First-principles data

At the PET-OMat-S (machine-learned potential) level, Ba2InNbO6 (P4/mmm, No. 123) shows a cell volume V of 150.2 Å³ and a number of atoms in the cell of 10.
At the PBEsol level, MgY2Sc (P4/mmm, No. 123) (remark: doubtful: it relaxed to a cell whose proportions differ from the given one's by over 8%) shows a cell volume V (Z = 1) of 108.6 Å³ and a volume per atom of 27.15 Å³.
At the r2SCAN level, GaAlSb2 (P3m1, No. 156) shows a cell volume V of 467.6 Å³ and a number of formula units Z of 4.
At the r2SCAN level, NiTa5S4 (Aem2, No. 39) shows a cell volume V of 692.8 Å³, a number of atoms in the cell of 40 and a volume per atom of 17.32 Å³.
According to PBEsol, MgLaYO4 (I4mm) has a cell volume V (14 atoms) of 176.0 Å³ and a volume per atom of 12.57 Å³.
According to vdW-DF-C09, CaInLaGa (F-43m, No. 216) has a cell volume V of 435.6 Å³ and a number of formula units Z of 4.
At the PBEsol level, CsKLa2O4 (P-6m2, No. 187) shows a cell volume V of 155.1 Å³ and a number of atoms in the cell of 8.
At the HSE06 level, FrRuCl2F4 (P-1) (remark: not the ground state) shows a cell volume V of 196.5 Å³ and a number of formula units Z of 1.